| Crystal | Space group | System | Theory | Result |
|---|---|---|---|---|
| Al2B3N5 | I-4m2 | P = 10 GPa | GGA-PBEsol | frequency of the lowest Γ-point optical mode (negative values denote imaginary frequencies) 200.8 cm-1 |
| Cs2HoTmO4 | P-3m1 | - | r2SCAN shifted to the HSE06 gap | refractive index at 589 nm (E ⊥ c) 1.97; refractive index nc at 589 nm 1.93 |
| ZnCu2SiSeS3 | Cm | - | r²SCAN | max. EO coefficient rij 1.27 pm/V; (n³r)_max 25.0 pm/V; highest n³r normalized by the relative permittivity in the field direction 2.63 pm/V |
| Pd8SbTe2 | C2/m | - | r²SCAN | density of states at the Fermi level 0.38 per eV per atom |
| PdMo5Nb6 | Immm | - | r²SCAN | C44 64.9 GPa; C55 126 GPa; C66 67.7 GPa |
| LiMnIO6 | P312 | - | r²SCAN | density-of-states mass of conduction electrons 2.8 mₑ; effective density of states in the conduction band at room temperature 1.2e+20 cm⁻³; energy separation to the next conduction band of the same spin 0.29 eV; hole effective mass mh* 2.8 mₑ; hole DOS effective mass 2.7 mₑ; effective density of states in the valence band at room temperature 1.1e+20 cm⁻³ |
| Be2Si2AsP3 | C2 | interstitial N | r2SCAN, against HSE06's band edges | donor energy level below the bottom of the conduction band 1.16 eV; acceptor ionisation energy (EA − EV) 1.37 eV; ionisation energy of the defect's deepest level with respect to the closer band edge 0.52 eV |
| CaCu2Sn2 | C2/m | (100) surface, ending in half a plane of Ca over Sn | r²SCAN | mean of the two principal surface stresses (tension positive) -0.5 N/m |